r2SCAN+rVV10 predicts that Y₆CoTe₅ [No. 12] has a mass per unit volume of 5.95 g/cc.